{"compound": "BaY2F8", "space_group": "No. 12", "system": "n-type carriers", "method": "HSE06+SOC", "highest power factor normalised by the relaxation time at room temperature [×10¹⁰ W/(m K² s)]": 6.4, "highest power factor normalised by the relaxation time at 600 K [×10¹⁰ W/(m K² s)]": 16, "highest power factor normalised by the relaxation time at 900 K [×10¹⁰ W/(m K² s)]": 25}
{"compound": "Bi3ScO6", "space_group": "P21/c", "system": "electrons", "method": "HSE06+SOC", "peak τ-scaled power factor σS²/τ at room temperature under the constraint abs(S) ≥ 100 μV K⁻¹ [×10¹⁰ W/(m K² s)]": 2.9}
{"compound": "NdAlO3", "space_group": "No. 167", "system": "n-type carriers", "method": "r2SCAN+SOC", "highest power factor normalised by the relaxation time at room temperature [×10¹⁰ W/(m K² s)]": 8.5, "highest power factor normalised by the relaxation time at 600 K [×10¹⁰ W/(m K² s)]": 23, "highest power factor normalised by the relaxation time at 900 K [×10¹⁰ W/(m K² s)]": 40}
{"compound": "YWN3", "space_group": "No. 161", "system": "mobile holes (h⁺)", "method": "HSE06+SOC", "highest power factor normalised by the relaxation time at room temperature [×10¹⁰ W/(m K² s)]": 33, "highest power factor normalised by the relaxation time at 600 K [×10¹⁰ W/(m K² s)]": 72, "highest power factor normalised by the relaxation time at 900 K [×10¹⁰ W/(m K² s)]": 86}
{"compound": "Rb2Zn3S4", "space_group": "No. 72", "system": "n-type carriers", "method": "HSE06+SOC", "peak τ-scaled power factor σS²/τ at 900 K under the constraint abs(S) ≥ 100 μV K⁻¹ [×10¹⁰ W/(m K² s)]": 11}
{"compound": "PdGeSeS2", "space_group": "No. 12", "system": "n-type carriers", "method": "r2SCAN+SOC", "highest power factor normalised by the relaxation time at room temperature [×10¹⁰ W/(m K² s)]": 8.4, "highest power factor normalised by the relaxation time at 600 K [×10¹⁰ W/(m K² s)]": 30, "highest power factor normalised by the relaxation time at 900 K [×10¹⁰ W/(m K² s)]": 50}
{"compound": "KAs4O6Br", "space_group": "No. 191", "system": "n-type carriers", "method": "r2SCAN+SOC", "highest power factor normalised by the relaxation time at room temperature [×10¹⁰ W/(m K² s)]": 20, "highest power factor normalised by the relaxation time at 600 K [×10¹⁰ W/(m K² s)]": 52, "highest power factor normalised by the relaxation time at 900 K [×10¹⁰ W/(m K² s)]": 75}
{"compound": "ScAlSe3", "space_group": "Ama2", "system": "electrons", "method": "HSE06+SOC", "peak τ-scaled power factor σS²/τ at room temperature under the constraint abs(S) ≥ 100 μV K⁻¹ [×10¹⁰ W/(m K² s)]": 9.1}
{"compound": "La2MgPdO6", "space_group": "P21/c", "system": "holes", "method": "r2SCAN+SOC", "highest power factor normalised by the relaxation time at room temperature [×10¹⁰ W/(m K² s)]": 12, "highest power factor normalised by the relaxation time at 600 K [×10¹⁰ W/(m K² s)]": 17, "highest power factor normalised by the relaxation time at 900 K [×10¹⁰ W/(m K² s)]": 17}
{"compound": "Ba3As2P", "space_group": "No. 189", "system": "n-type carriers", "method": "HSE06+SOC", "highest power factor normalised by the relaxation time at room temperature [×10¹⁰ W/(m K² s)]": 4.5, "highest power factor normalised by the relaxation time at 600 K [×10¹⁰ W/(m K² s)]": 15, "highest power factor normalised by the relaxation time at 900 K [×10¹⁰ W/(m K² s)]": 28}
{"compound": "Na2Mg2RuH8", "space_group": "No. 55", "system": "n-type carriers", "method": "r2SCAN+SOC", "highest power factor normalised by the relaxation time at room temperature [×10¹⁰ W/(m K² s)]": 12, "highest power factor normalised by the relaxation time at 600 K [×10¹⁰ W/(m K² s)]": 25, "highest power factor normalised by the relaxation time at 900 K [×10¹⁰ W/(m K² s)]": 42}
{"compound": "Ca2Sb2S5", "space_group": "No. 14", "system": "n-type carriers", "method": "HSE06+SOC", "highest power factor normalised by the relaxation time at room temperature [×10¹⁰ W/(m K² s)]": 19, "highest power factor normalised by the relaxation time at 600 K [×10¹⁰ W/(m K² s)]": 30, "highest power factor normalised by the relaxation time at 900 K [×10¹⁰ W/(m K² s)]": 37}
{"compound": "Ca2BiO2(AsO4)", "space_group": "No. 36", "system": "n-type carriers", "method": "r2SCAN+SOC", "highest power factor normalised by the relaxation time at room temperature [×10¹⁰ W/(m K² s)]": 9.7, "highest power factor normalised by the relaxation time at 600 K [×10¹⁰ W/(m K² s)]": 19, "highest power factor normalised by the relaxation time at 900 K [×10¹⁰ W/(m K² s)]": 24}
{"compound": "half-Heusler MgAgSb", "system": "n-type carriers", "method": "r2SCAN+SOC", "remark": "The undoped crystal's own electrons and holes change the coefficient by 10 μV/K or more up to 10²¹ per cm³ at 300 K, up to 10²¹ at 600 K and up to 10²¹ at 900 K, and the second set's often at heavier doping and lower temperature too. Those values hang on the overlap, and on giving electrons and holes the same relaxation time. r2SCAN can close a real gap. HSE06 gives these bands no gap", "highest power factor normalised by the relaxation time at room temperature [×10¹⁰ W/(m K² s)]": 0.79, "highest power factor normalised by the relaxation time at 600 K [×10¹⁰ W/(m K² s)]": 3.1, "highest power factor normalised by the relaxation time at 900 K [×10¹⁰ W/(m K² s)]": 6.8}
{"compound": "CaYCuSe2S", "space_group": "No. 63", "system": "mobile holes (h⁺)", "method": "HSE06+SOC", "highest power factor normalised by the relaxation time at room temperature [×10¹⁰ W/(m K² s)]": 5.0, "highest power factor normalised by the relaxation time at 600 K [×10¹⁰ W/(m K² s)]": 18, "highest power factor normalised by the relaxation time at 900 K [×10¹⁰ W/(m K² s)]": 35}
{"compound": "SrYAgSe2S", "space_group": "Cmcm", "system": "electrons", "method": "HSE06+SOC", "highest power factor normalised by the relaxation time at room temperature [×10¹⁰ W/(m K² s)]": 3.7, "highest power factor normalised by the relaxation time at 600 K [×10¹⁰ W/(m K² s)]": 11, "highest power factor normalised by the relaxation time at 900 K [×10¹⁰ W/(m K² s)]": 21}